Simulation summary

Q: What does DFT-r2SCAN give for monoclinic Mg5ZnS2Te4 [Cm]?
A: The unit cell volume (24 atoms) is 692.6 Å³ and the volume per atom is 28.86 Å³.

Q: What does DFT-PBEsol give for orthorhombic Pd2GeSi [Pmc21]?
A: The unit cell volume is 121.8 Å³ and the number of formula units Z is 2.